Simulation summary

Mn2PtNi9 [P4/mmm] / MACE-MPA-0 (machine-learned potential) / volume of the conventional unit cell (12 atoms) 140.4 Å³
AgTaPt2 [Pmm2] / r2SCAN meta-GGA / volume of the conventional unit cell 64.42 Å³ / number of atoms in the cell 4
GaTa3N6 [C2] / r2SCAN meta-GGA / volume of the conventional unit cell (160 atoms) 1997 Å³
Fe2PtPd [Cmmm] / r2SCAN meta-GGA / volume of the conventional unit cell (8 atoms) 110.4 Å³